Calculated properties

At the DFT-r2SCAN level, Os3ReBaSi4 [Cm] shows a magnetic moment of 0.00 μB per formula unit. At the r2SCAN+rVV10 level, BiGa5P4 [Pm] shows a net magnetic moment of 0.00 μB/formula unit. At the DFT-r2SCAN level, InS [Pnnm] shows a net moment per formula unit of 0.00 μB. At the r2SCAN+rVV10 level, PtSrAs [P63/mmc] shows a net magnetic moment of 0.00 μB/formula unit. According to r2SCAN+rVV10, Tl3Te4Br [P4/mmm] has a total magnetic moment of 0.00 μB per formula unit. At the DFT-r2SCAN level, Pb6PdGdLi [R3m] shows a magnetic moment of 0.00 μB per formula unit. According to DFT-PBEsol, Cr5Te8 [C2/m] has a magnetic moment per formula unit of 8.3 μB. According to r2SCAN+U, BaCo3P4O14 [P21/c] has a magnetic moment of 0.00 μB/formula unit. At the DFT-r2SCAN level, MoNb4N3 [I4mm] shows a magnetic moment of 0.00 μB per formula unit. According to r2SCAN+rVV10, ZnLiNaTe2 [P2/m] has a net moment per formula unit of 0.00 μB. According to DFT-r2SCAN, Mn3Co3AsP2 [P-62m] (remark: another spin order may be lower) has a total spin moment of 9.59 μB/formula unit. At the r2SCAN+rVV10 level, C28H22CuN4O6 [P-1] shows a total spin moment of 1.00 μB per formula unit. At the HSE12s level, Rh4Pt6NiRu [P-1] (remark: another spin order may be lower) shows a net moment of 12.42 μB/formula unit. At the r2SCAN+rVV10 level, LaAuCd [P-62m] shows a net magnetic moment of 0.00 μB/formula unit. At the DFT-PBEsol level, Mn2CsP2 [I4/mmm] (remark: other calculations of this phase find no net moment) shows a magnetic moment of 3.61 μB per formula unit. At the DFT-r2SCAN level, Ni3CoH6 [P1] shows a total spin moment of 0.00 μB/formula unit. According to r2SCAN+rVV10, IrLa2Ge2 [Cmcm] has a magnetic moment of 0.00 μB/formula unit. According to DFT-HSE06, Pt4Fe3Si [I4/mmm] (remark: another spin order may be lower) has a total spin moment per formula unit of 10.93 μB. According to PBEsol+SOC, ilmenite VCoO3 [R-3] (remark: doubtful; other calculations of this phase find no net moment) has a total moment μ_tot of 2.00 μB per formula unit. According to DFT-r2SCAN, In6HgCs [P4/mmm] has a total magnetic moment of 0.00 μB per formula unit. At the r2SCAN+D4 level, CdBi2Se4 [R-3m] shows a net magnetic moment of 0.00 μB per formula unit. At the PBE+U level, NiTl2C2O6 [R-3] (remark: another spin order may be lower) shows a magnetic moment of 2.00 μB per formula unit. According to DFT-r2SCAN, Hf5Au4In3 [P-43m] has a total moment μ_tot of 0.99 μB per formula unit. At the DFT-PBEsol level, Co4RhRu [C2/m] (remark: another spin order may be lower) shows a net magnetic moment of 8.06 μB/formula unit.